First-principles data

Formula  Symmetry  Theory  Branch-point energy relative to the valence band maximum [eV]
Sr5Ga6O14  P21/c  an estimate of the branch point (r2SCAN)  2.92